Simulation summary

Sn₅GeSi₃C₃ [Cm]; DFT (PBEsol); unit cell volume: 487.5 Å³; number of formula units Z: 2; volume per atom: 20.31 Å³
HfNbCN [P4/mmm]; SevenNet-0 (machine-learned potential); conventional cell volume (4 atoms): 46.54 Å³; volume per atom: 11.63 Å³
Hg4SSeTe2 [P3m1]; PET-OMAD-S (machine-learned potential); unit-cell volume (8 atoms): 246.1 Å³; volume per atom: 30.77 Å³
Ti2PtCuAl2 [P-6m2]; r2SCAN meta-GGA; unit-cell volume: 89.67 Å³; number of atoms in the cell: 6
Fe₂Al₂SiTe₂ [P-3m1]; r2SCAN meta-GGA; unit cell volume (7 atoms): 144.3 Å³; volume per atom: 20.61 Å³
Cr₂Fe [Fmmm]; r2SCAN meta-GGA; unit-cell volume (12 atoms): 135.2 Å³
Be2VO3F3 [C2]; r2SCAN meta-GGA; unit cell volume (36 atoms): 448.9 Å³
dirhenium heptoxide [P2₁2₁2₁]; PET-OMat (a learned potential that was trained on PBE), at its own relaxed structure and not DFT's; conventional cell volume (Z = 8): 1194 Å³; volume per atom: 16.59 Å³
NaRuF₆ [R-3]; r2SCAN meta-GGA (remark: doubtful); unit-cell volume (hexagonal axes, Z = 3): 349.3 Å³
HfZrS4 [Pc]; DFT (PBEsol); conventional cell volume: 231.5 Å³; number of formula units Z: 2
Ba₂YGaTe₅ [Cmc2₁]; MS2; unit cell volume (36 atoms): 1285 Å³; volume per atom: 35.70 Å³
orthorhombic antiperovskite Ca₃PN; r2SCAN meta-GGA; unit-cell volume (20 atoms): 417.0 Å³; volume per atom: 20.85 Å³
CoPSe [P21/c]; DFT (PBEsol); cell volume (Z = 4): 173.3 Å³
BaYAgS₃ [P2₁/m]; r2SCAN+rVV10; volume of the conventional unit cell: 298.8 Å³; number of formula units Z: 2; volume per atom: 24.90 Å³
Li2CaI4 [Cmmm]; optB88-vdW; unit-cell volume (14 atoms): 455.7 Å³
Mg₄CdHgZn₂Se₈ [Pm]; PET-MAD-S 1.6 (machine-learned potential); volume of the unit cell (16 atoms): 418.3 Å³
lead manganite [R3m]; r2SCAN+U; unit cell volume (hexagonal axes, 60 atoms): 745.8 Å³
Ti₂Zn₅Ge [Pbam]; r2SCAN meta-GGA; unit cell volume: 233.9 Å³; number of atoms in the cell: 16
LiYbAg2P2 [P-3m1]; DFT-LDA; unit cell volume: 96.50 Å³; number of atoms in the cell: 6
TaNbO₅ [Cmcm]; DFT (PBE); unit-cell volume: 536.6 Å³; number of formula units Z: 4; volume per atom: 19.17 Å³
Sn₂TiSiO₈ [Cmm2]; DFT (PBE); volume of the conventional unit cell (24 atoms): 263.7 Å³
Ba₃Sc₂ZrS₉ [P-3m1]; r2SCAN meta-GGA; conventional cell volume: 377.8 Å³; number of atoms in the cell: 15
Ag₂WTe₄ [I-42m]; r2SCAN meta-GGA; unit cell volume: 461.3 Å³; number of formula units Z: 2
Li₆YLuAs₄ [C2/m]; HSE06 hybrid DFT; cell volume: 410.2 Å³; number of atoms in the cell: 24